Calculated properties

orthorhombic Cd₂PbF₆ [Immm]
functional: PBE0
unit-cell volume (18 atoms): 261.9 Å³

Hg3WN4 [I-42m]
functional: MACE-MPA-0 (machine-learned potential)
unit-cell volume (Z = 2): 265.5 Å³

tetragonal Ni₅MnSi [P4/mmm]
functional: r²SCAN
unit-cell volume (Z = 1): 80.92 Å³

orthorhombic NbTaB₂ [Amm2]
functional: GGA-PBE
unit-cell volume: 91.75 Å³
number of formula units Z: 2